When BaCeAgSeS$_{2}$ (Cmcm) is calculated with r2SCAN+rVV10, the average Ag Bader charge is 0.17 e, the average Ba Bader charge is 1.49 e, the average Ce Bader charge is 1.83 e, the average Se Bader charge is -1.08 e and the average S Bader charge is -1.21 e.